DFT results

crystal & symmetry & system & measured & theory & result \\
\hline
CuFeIO6 & Pc & - & - & r2SCAN shifted to the HSE06 gap & long-wavelength refractive index 2.33; electronic dielectric constant 5.43; index of refraction at 589 nm 2.51; long-wavelength birefringence 0.056; optical anisotropy Δn (589 nm) 0.038; reciprocal dispersive power 6.8 \\
ordered Hf₀.₂₅Zr₀.₇₅ & Pmm2, #25 & - & - & HSE06 & density of states within about 0.2 eV of the Fermi energy 0.551 states/eV per atom \\
LaInGe & Cmcm, #63 & - & - & r2SCAN & ħω_p 2.74 eV; Fermi velocity v_F (rms) 5.04 ×10⁵ m/s; resistivity–mean free path product (ρλ) 37.2 ×10⁻¹⁶ Ω m²; ω_p,min 2.48 eV; highest plasma frequency ω_p in any direction 2.96 eV; ρλ product along the best axis 31.1 ×10⁻¹⁶ Ω m² \\
HfTi2S2Se4 & P3m1 & - & - & SCAN+rVV10 & density of states within about 0.2 eV of the Fermi energy 0.142 states/eV per atom \\
BeCdSi₂P₄ & I4̄, #82 & - & - & r2SCAN & piezoelectric stress coefficient e_33 maximized over crystal orientation 0.07 C/m²; maximum longitudinal piezoelectric strain coefficient 0.5 pC/N; max. shear d coefficient 1.4 pC/N; hydrostatic piezoelectric strain coefficient (magnitude) 0.0 pC/N; max. longitudinal piezo voltage constant g 5.3 mV m/N; max. thickness-mode k² 0.0 % \\
Mn₃Si (trimanganese silicide) & Pmmn, #59 & (010)-oriented surface, top layer half a layer of MnSi, then 2 Mn & - & r2SCAN & out-of-plane displacement of outer silicon atoms (positive away from the slab centre) -0.01 Å; out-of-plane displacement of outer manganese atoms (positive away from the slab centre) 0.14 Å \\
AgBiP₂S₆ & P1̄, #2 & T = 300 K & - & r2SCAN+rVV10 & wavenumber below which vibrational modes carry 50% of the heat current 21 cm^-1; wavenumber below which vibrational modes carry 90% of the heat current 101 cm^-1 \\
KAl₂(PO₄)₂(OH)·4H₂O & Pba2, #32 & - & - & r2SCAN+rVV10 and r2SCAN & highest thickness-shear piezoelectric coupling K² 21.9 %; largest thin-film piezoelectric coefficient e_31,f 0.56 C/m²; maximum piezoelectric energy-harvesting figure of merit (FOM) 4.7 GPa \\
Ni₃Pt & C2/m, #12 & - & Ni0.75Pt0.25 (alloy): saturation moment per atom = 0.44 μB & r2SCAN + spin-orbit coupling & MAE/V 2.07 MJ/m³; E_MAE 0.21 meV per magnetic atom; magnetic hardness parameter √(K/(μ₀M_s²)) 2.53; upper limit of the energy product 81 kJ/m³; spin magnetization 0.64 T \\
Pt₈NiPd & P4/m, #83 & (001)-plane biaxial strain: -1.6% & - & HSEsol & net magnetization 0.51 μ_B/atom \\
GeNb₂O₆ & Cc, #9 & nitrogen-on-oxygen substitution (N_O), on the 4a site, fractional coordinates 0.06, 0.08, 0.29 & - & HSE06 & donor level (+/0) above E_v 0.71 eV; donor level (+/0) below E_c 1.98 eV; acceptor level (0/−) above E_v 0.94 eV; acceptor level (0/−) below E_c 1.75 eV \\
Nb6Mo5Zn & Immm & - & - & r2SCAN & formation energy from the elements -0.10 eV per atom \\